Simulation summary

Task: estimate the r2SCAN meta-GGA result for SrZr₂Pt₂ (space group I4/mmm, #139).
Answer: DOS at E_F 0.52 per eV per atom

Q: What does r2SCAN+rVV10 give for SrLa₂Te₃ (space group Immm, #71)?
A: The DOS at E_F is 0.51 per eV per atom.

Q: What does r2SCAN meta-GGA give for h-zirconium ruthenium phosphide (space group P6̄2m, #189)?
A: The DOS at E_F is 0.76 per eV per atom.

Q: What does r2SCAN meta-GGA give for Zr₃Ru₄In (space group R3̄m, #166)?
A: The DOS at E_F is 0.45 per eV per atom.

Q: What does r2SCAN+rVV10 give for SrSn₂Bi (space group P4/mmm, #123)?
A: The DOS at E_F is 0.63 per eV per atom.

Task: estimate the r2SCAN meta-GGA result for Y₂Ir₃AuGa₄ (space group P4̄m2, #115).
Answer: DOS at E_F 0.48 per eV per atom

Task: estimate the r2SCAN meta-GGA result for RhCu₂Sn₄ (space group R3̄m, #166).
Answer: DOS at E_F 0.37 per eV per atom

Task: estimate the r2SCAN meta-GGA result for Y₂RuGa₂ (space group C2/m, #12).
Answer: DOS at E_F 0.66 per eV per atom

Q: What does r2SCAN meta-GGA give for Mg₂Au₃ (space group I4/mmm, #139)?
A: The DOS at E_F is 0.25 per eV per atom.

Task: estimate the r2SCAN meta-GGA result for MnPd₆Ag (space group P4/mmm, #123).
Answer: DOS at E_F 0.91 per eV per atom

Q: What does r2SCAN meta-GGA give for La₃Ag₂ (space group P4/mmm, #123)?
A: The DOS at E_F is 0.91 per eV per atom.

Task: estimate the r2SCAN meta-GGA result for PuSe₂ (plutonium diselenide) (space group P4/nmm, #129).
Answer: DOS at E_F 0.62 per eV per atom

Q: What does r2SCAN meta-GGA give for Dy₂FeGa₈ (space group P4/mmm, #123)?
A: The DOS at E_F is 0.32 per eV per atom.

Task: estimate the r2SCAN meta-GGA result for Fe₂MnSn (space group I4mm, #107).
Answer: DOS at E_F 0.53 per eV per atom

Q: What does r2SCAN meta-GGA give for Ta₃Pt₂N (space group P4₁32, #213)?
A: The DOS at E_F is 0.55 per eV per atom.

Q: What does r2SCAN meta-GGA give for Sc₅ZrIn₃ (space group P6₃/mcm, #193)?
A: The DOS at E_F is 0.69 per eV per atom.